Computed values

formula	space group	measured	method	remark	formation energy from the elements [eV atom⁻¹]
PNbO4	C2/c	-	DFT (LDA)	doubtful: it includes the strain energy of another functional's geometry	-2.4
Ni4La5	C2/m	-	DFT-r2SCAN	-	-0.2
InY2Rb3S6	C2/m	-	r2SCAN+rVV10	-	-1.8
Pt3Rh	I4/mmm	-	DFT-r2SCAN	-	0.0
LaNpCl6	P-6	-	r2SCAN+U	-	-2.6
CsCl-type AlPd	-	AlPd (phase not stated): formation enthalpy = -180 kJ/mol	DFT (LDA)	-	-0.9
AuRh2Y2	P4/mbm	-	DFT-r2SCAN	-	-0.8
CH4O2N2	P2_12_12_1	-	r2SCAN+rVV10	-	-0.6
AgY3SiSe7	P6_3	-	DFT-r2SCAN	-	-1.5
Au3Hf2	P4/nmm	-	DFT-r2SCAN	-	-0.6
KAg2SbS4	I-42m	-	r2SCAN+rVV10	-	-0.5
CrVP2	P-3m1	-	DFT-r2SCAN	-	-0.7
CuRuZr4	Cmmm	-	r2SCAN+rVV10	-	-0.3
NiBaH6	R-3m	-	DFT-r2SCAN	-	-0.3
NiYP	P6_3/mmc	-	DFT-HSE06	-	-1.4
YbAlAsO	Pmc21	-	DFT-r2SCAN	-	-2.0
InFe2Zr6	Immm	-	DFT-r2SCAN	-	-0.1
Al10RhCuNi8	I4/mmm	-	DFT-PBEsol	-	-0.7
InTi2HfB	P4/mmm	-	DFT-PBEsol	-	-0.4
LaAuGaAl2	Imm2	-	DFT-r2SCAN	-	-0.7
Ba2In2O5	Ima2	-	r2SCAN+rVV10	-	-2.4
BeMg7Se8	P3m1	-	PET-OMat-S+D3(BJ) (machine-learned potential)	-	-1.1
Pt3Rh2Ni3	Immm	-	DFT-r2SCAN	-	-0.1
Cr3LaAs3	C2/c	-	r2SCAN+rVV10	-	-0.7